compound & symmetry & system & functional & remark & density of states within about 0.2 eV of the Fermi level [states/eV per atom] & mean Fermi velocity [10⁵ m/s] & spin polarisation near the Fermi level [%] & largest spin moment on one atom [μB] \\
\hline
CoGeMn$_2$ & F-43m, cubic & ε$_{biax}$ = -1% in the (001) plane & rSCAN & doubtful: the run may have ended in a false, metastable or unconverged electronic or spin state & 0.482 & 4.072 & -22.78 & 3.768 \\